La₆Mg₂₃As [Fm3̄m]; r2SCAN; wavelength (dip in reflectance): 420 nm; reflectance (dip in reflectance): 57 %
BaAgZn₂ [R3m]; r2SCAN; wavelength (dip in reflectance): 420 nm; reflectance (dip in reflectance): 28 %
ScZrNiRu [Pmmm]; r2SCAN; wavelength (dip in reflectance): 540 nm; reflectance (dip in reflectance): 45 %
ZnAlB [P3̄m1]; r2SCAN; wavelength (dip in reflectance): 580 nm; reflectance (dip in reflectance): 71 %
SrNi2Si2 [Fddd]; r2SCAN; wavelength (dip in reflectance): 550 nm; reflectance (dip in reflectance): 36 %
Hf₄Ru₃Rh [Pmmm]; r2SCAN; wavelength (dip in reflectance): 460 nm; reflectance (dip in reflectance): 43 %
Sc₈GeP₃Se₄ [R3̄m]; r2SCAN; wavelength (dip in reflectance): 490 nm; reflectance (dip in reflectance): 30 %
RbAg₂Br₆ [C2/m]; r2SCAN+rVV10; wavelength (dip in reflectance): 430 nm; reflectance (dip in reflectance): 4 %
Y₂Cu₃AlGe₄ [P4̄m2]; r2SCAN; wavelength (dip in reflectance): 420 nm; reflectance (dip in reflectance): 52 %
La₂Ir₂In₃ [C2/m]; r2SCAN; wavelength (dip in reflectance): 600 nm; reflectance (dip in reflectance): 47 %
Hf₂Al [P6₃/mmc]; r2SCAN; wavelength (dip in reflectance): 580 nm; reflectance (dip in reflectance): 45 %